Calculated properties

We ran PBE on orthorhombic Ta₂NbCo₃Ge₃ (Ima2, #46) and found that its volume of the conventional unit cell (36 atoms) is 513.7 Å³.

We ran SevenNet-0 (machine-learned potential) on tetragonal Ta₃Nb₄Mn (P4/mmm, #123) and found that its volume of the conventional unit cell (Z = 1) is 139.1 Å³ and its volume per atom is 17.39 Å³.

We ran PBEsol on tetragonal SrAlS₂F (P4/mmm, #123) and found that its volume of the conventional unit cell (5 atoms) is 87.31 Å³.

We ran MACE-MPA-0 (machine-learned potential) on chalcopyrite CdSiAs2 (I-42d) and found that its volume of the conventional unit cell is 396.7 Å³ and its number of formula units Z is 4.

When monoclinic Mg₂Ag₄Zn₃ (C2/m, #12) is calculated with r2SCAN, the volume of the conventional unit cell is 298.4 Å³ and the number of atoms in the cell is 18.

When monoclinic Sc₆PAs₅ (C2/m, #12) is calculated with r2SCAN+D3(BJ), the volume of the conventional unit cell is 476.3 Å³, the number of formula units Z is 2 and the volume per atom is 19.85 Å³.

We ran MACE-MPA-0 (machine-learned potential) on CsCl-type LiAg (Pm3̄m, #221) and found that its volume of the conventional unit cell (2 atoms) is 32.18 Å³ and its volume per atom is 16.09 Å³.

When hexagonal ScLiO₂ (P6₃/mmc, #194) is calculated with r2SCAN, the volume of the conventional unit cell (8 atoms) is 99.74 Å³ and the volume per atom is 12.47 Å³.

When rhombohedral La₄Ru₁₅SbAs₄₅Te₃ (R3, #146) is calculated with r2SCAN, the volume of the conventional unit cell (hexagonal axes, 204 atoms) is 3890 Å³ and the volume per atom is 19.07 Å³.

We ran HSE06 on tetragonal InSn (I4₁/amd, #141) and found that its volume of the conventional unit cell (8 atoms) is 215.8 Å³.

We ran PET-MAD-S 1.6 (machine-learned potential) on pseudobrookite-type magnesium dititanate and found that its volume of the conventional unit cell (Z = 4) is 364.2 Å³.

When monoclinic K₂CeMnO₄ (P2/m, #10) is calculated with r2SCAN+U, the volume of the conventional unit cell is 124.1 Å³ and the number of formula units Z is 1.

We ran HSE06 on tetragonal Cs₂PtF₄Cl₂ (I4/mmm, #139) and found that its volume of the conventional unit cell is 439.5 Å³, its number of atoms in the cell is 18 and its volume per atom is 24.42 Å³.

We ran vdW-DF3-opt1 on trigonal NaHgBiF₆ (P3, #143) and found that its volume of the conventional unit cell (9 atoms) is 117.3 Å³ and its volume per atom is 13.03 Å³.

When cubic Ba₁₆InGa₇Nb₈O₄₈ (Fm3̄m, #225) is calculated with r2SCAN, the volume of the conventional unit cell is 4243 Å³ and the number of formula units Z is 4.

When alpha-CTa₂ is calculated with r2SCAN, the volume of the conventional unit cell is 41.53 Å³, the number of formula units Z is 1 and the volume per atom is 13.84 Å³.

We ran r2SCAN on tetragonal strontium lanthanum gallate (SrLaGaO₄) (I4mm, #107) and found that its volume of the conventional unit cell (14 atoms) is 186.2 Å³.

We ran HISS on orthorhombic MnOs₂Al₃ (Cmmm, #65) and found that its volume of the conventional unit cell is 164.1 Å³ and its number of atoms in the cell is 12.

When orthorhombic Cs₂CuAgO₂ (Fmmm, #69) is calculated with MACE-MPA-0 (machine-learned potential), the volume of the conventional unit cell (Z = 8) is 1289 Å³.

We ran CHGNet 0.3.0 (machine-learned potential) on HfZrMo4 (F-43m) and found that its volume of the conventional unit cell is 439.9 Å³, its number of formula units Z is 4 and its volume per atom is 18.33 Å³.

We ran r2SCAN on tetragonal Sr₂AgIn₈ (P4/mmm, #123) and found that its volume of the conventional unit cell is 296.7 Å³ and its number of formula units Z is 1.

When Ag3Au3TaNbS8 (C222) is calculated with r2SCAN-L, the volume of the conventional unit cell is 879.2 Å³ and the number of atoms in the cell is 32.

When Sr2HfTiO6 (Amm2) is calculated with r2SCAN, the volume of the conventional unit cell is 262.5 Å³ and the number of formula units Z is 2.

We ran SevenNet-0 (machine-learned potential) on hexagonal Fe₄C₂AsCl (P6̄m2, #187) and found that its volume of the conventional unit cell (8 atoms) is 93.07 Å³.

When tetragonal CoSn₄ (P4/nbm, #125) is calculated with HSE06, the volume of the conventional unit cell (10 atoms) is 217.2 Å³.

When Ti3IrN (Imma) is calculated with r2SCAN, the volume of the conventional unit cell is 271.4 Å³, the number of atoms in the cell is 20 and the volume per atom is 13.57 Å³.

We ran PBEsol on Sr2CuZn (Amm2) and found that its volume of the conventional unit cell is 228.4 Å³ and its number of atoms in the cell is 8.

When Ba2ScNbO6 (P-3m1) is calculated with r2SCAN, the volume of the conventional unit cell (30 atoms) is 434.4 Å³ and the volume per atom is 14.48 Å³.

When Li2InGaTe4 (I-4) is calculated with r2SCAN+D3(BJ), the volume of the conventional unit cell is 495.0 Å³ and the number of atoms in the cell is 16.

We ran PBEsol on monoclinic YScIn₄N₆ (Cm, #8) and found that its volume of the conventional unit cell is 372.6 Å³ and its number of formula units Z is 2.

We ran r2SCAN on orthorhombic La₅Bi₄Se (Immm, #71) and found that its volume of the conventional unit cell is 705.2 Å³ and its number of atoms in the cell is 20.

When Cu (Fm-3m) is calculated with PBEsol, the volume of the conventional unit cell (4 atoms) is 45.35 Å³.